DFT results

SrAg2GeSi (Fmm2) was studied in r2SCAN meta-GGA, where its unit cell volume equals 416.4 Å³, its number of formula units Z equals 4 and its volume per atom equals 20.82 Å³.

orthorhombic indium(II) sulfide was studied in DFT (PBEsol), where its unit cell volume equals 184.9 Å³ and its number of atoms in the cell equals 8.

CaZn4Se4Te (Imm2) was studied in r2SCAN meta-GGA, where its unit cell volume (20 atoms) equals 521.6 Å³.

Hf2Ni4ZnIn (P-3m1) was studied in r2SCAN meta-GGA, where its unit cell volume equals 119.1 Å³ and its number of formula units Z equals 1.

Within r2SCAN meta-GGA, Ti2MoMn3 (P4/mmm) is found to have a unit cell volume (6 atoms) of 78.85 Å³.

Ta3CoBi (P21/m) was studied in HSE06 hybrid DFT, where its unit cell volume equals 183.1 Å³, its number of formula units Z equals 2 and its volume per atom equals 18.31 Å³.

CsCl-type MgTl was studied in WC, where its unit cell volume equals 48.59 Å³, its number of formula units Z equals 1 and its volume per atom equals 24.30 Å³.

Within HISS, Hf4Ti2PdSb (Pm) is found to have a unit cell volume (Z = 1) of 155.7 Å³ and a volume per atom of 19.46 Å³.

MgAgCl3 (R-3) was studied in r2SCAN+D4, where its unit cell volume (hexagonal axes) equals 659.8 Å³ and its number of atoms in the cell equals 30.

Within r2SCAN meta-GGA, Ba3Pd2Ga2 (Immm) is found to have a unit cell volume of 423.4 Å³ and a number of formula units Z of 2.

Within PET-MAD-S 1.6 (machine-learned potential), CsRbLi4Br6 (C2/m) is found to have a unit cell volume of 683.1 Å³ and a number of formula units Z of 2.

V4GeSi7 (C2) was studied in PET-OMat-S (machine-learned potential), where its unit cell volume equals 313.9 Å³ and its number of formula units Z equals 2.

Within r2SCAN meta-GGA, Sr3Rh7Cu2 (R-3m) is found to have a unit cell volume (hexagonal axes) of 639.1 Å³, a number of formula units Z of 3 and a volume per atom of 17.75 Å³.

Within r2SCAN+rVV10, Hg7CdInGa15O32 (R3m) is found to have a unit cell volume (hexagonal axes) of 1969 Å³ and a number of formula units Z of 3.

ordered Ba2AsBr0.5I0.5 (R-3m) was studied in DFT (PBEsol), where its unit cell volume (hexagonal axes) equals 926.6 Å³ and its number of atoms in the cell equals 24.

Within r2SCAN meta-GGA, Y4RhPd15 (P4/mmm) is found to have a unit cell volume (40 atoms) of 667.2 Å³.

HfTaSi (Ima2) was studied in DFT (PBE), where its unit cell volume (12 atoms) equals 208.3 Å³.

PbZnSSe (P3m1) was studied in DFT (PBEsol), where its unit cell volume (Z = 1) equals 107.2 Å³ and its volume per atom equals 26.80 Å³.

BaPdSi3 (I4mm) was studied in DFT (PBEsol), where its unit cell volume (10 atoms) equals 192.6 Å³.

RuNbN2 (R-3m) was studied in MACE-MPA-0 (machine-learned potential), where its unit cell volume (hexagonal axes, 12 atoms) equals 125.1 Å³.

Within DFT (PBEsol), B20 PtAl (P213) is found to have a unit cell volume (Z = 4) of 115.4 Å³.

LiRhIn (P63/mmc) was studied in r2SCAN meta-GGA, where its unit cell volume equals 89.88 Å³, its number of atoms in the cell equals 6 and its volume per atom equals 14.98 Å³.

Within r2SCAN meta-GGA, YCo2Si2 (P4/nmm) is found to have a unit cell volume of 143.8 Å³, a number of atoms in the cell of 10 and a volume per atom of 14.38 Å³.

Within r2SCAN meta-GGA, Ga2AlP2As (P3m1) is found to have a unit cell volume (6 atoms) of 126.9 Å³ and a volume per atom of 21.16 Å³.